Calculated properties

[PBE] SrPt2Ge2 [I4/mmm]: net magnetic moment = 0.00 μB/formula unit